First-principles data

We ran r2SCAN on SrLa₄Co₂ (P1̄) and found that its net magnetization is 0.00 Bohr magnetons per atom.

When TiRu₃ (Pm3̄m) is calculated with r2SCAN, the net magnetization is 0.00 Bohr magnetons per atom.

When NH₄V₃O₇ (P1̄) is calculated with r²SCAN+U+rVV10, the net magnetization is 0.13 Bohr magnetons per atom.

When Eu3Au2 (R-3) is calculated with r2SCAN, the net magnetization is 4.45 Bohr magnetons per atom.

We ran r2SCAN on V₆FeNi (Pm3̄) and found that its net magnetization is 0.00 Bohr magnetons per atom.

We ran r2SCAN on EuAuHg₂ (Cmcm) (remark: the magnetic order is undecided) and found that its net magnetization is 0.00 Bohr magnetons per atom.

We ran HSE06 on Ti2Cr6C4AsP3 (Cm) and found that its net magnetization is 0.93 Bohr magnetons per atom.

We ran r²SCAN+SOC on FeNiP (P4/nmm) and found that its net magnetization is 0.39 Bohr magnetons per atom.